tetragonal neptunium copper germanide (NpCu₂Ge₂) (I4/mmm, No. 139)
functional: r²SCAN
energy above the ground-state hull: 0.0 meV per atom
atomization energy per atom: 4.43 eV atom⁻¹
DOS at EF: 0.26 per eV per atom
band-structure Sommerfeld coefficient γ_band: 3.05 mJ/(mol K²)
ρ_calc: 9.85 g/cm^3
heat of formation with spin-orbit effects included: -0.426 eV atom⁻¹

Hf3NiO (Cmcm)
functional: PBEsol+DMFT
Sommerfeld parameter γ: 9.130 mJ/(mol K²)

tetragonal Ce-Rh-In compound Ce₂RhIn₈ (P4/mmm, No. 123)
functional: r²SCAN
50 K vibrational entropy: 76 J/(mol K)
100 K vibrational entropy: 205 J/(mol K)
200 K vibrational entropy: 375 J/(mol K)
298 K vibrational entropy: 481 J/(mol K)
600 K vibrational entropy: 670 J/(mol K)
1000 K vibrational entropy: 810 J/(mol K)

orthorhombic calcium copper indium nitride (Ca₈Cu₃In₄N₅) (Immm, No. 71)
functional: r²SCAN
energy above the ground-state hull: 0.0 meV per atom
atomization energy per atom: 3.83 eV atom⁻¹
DOS at EF: 0.12 per eV per atom
band-structure Sommerfeld coefficient γ_band: 5.6 mJ/(mol K²)
ρ_calc: 4.43 g/cm^3

monoclinic Sc₂TiGeO₇ (Cm, No. 8)
functional: r²SCAN
isotropically averaged linear thermal expansion coefficient (TEC) at 300 K: 2.389 ppm/°C
average Grüneisen parameter at 300 K: 0.438
constant-pressure heat capacity at 300 K: 201.0 J/(mol K)
entropy S at T = 298.15 K: 190.7 J/(mol K)

monoclinic hafnium tantalum nitride (HfTa₃N₆) (P2₁/m, No. 11)
functional: r²SCAN
energy above the ground-state hull: 44 meV per atom
atomization energy per atom: 7.27 eV atom⁻¹
DOS at EF: 0.20 per eV per atom
band-structure Sommerfeld coefficient γ_band: 4.8 mJ/(mol K²)
ρ_calc: 12.29 g/cm^3
heat of formation with spin-orbit effects included: -1.372 eV atom⁻¹

monoclinic Co-Ni compound Co₅Ni₂(001) slab (C2/m, No. 12), 5.4 Å film
functional: PBEsol+DMFT
Sommerfeld parameter γ: 304.50 mJ/(mol K²)

PtCuZn2 (P4/mmm)
functional: r²SCAN
energy above the ground-state hull: 14 meV per atom
atomization energy per atom: 3.52 eV atom⁻¹
DOS at EF: 0.33 per eV per atom
band-structure Sommerfeld coefficient γ_band: 3.08 mJ/(mol K²)
ρ_calc: 12.06 g/cm^3
heat of formation with spin-orbit effects included: -0.370 eV atom⁻¹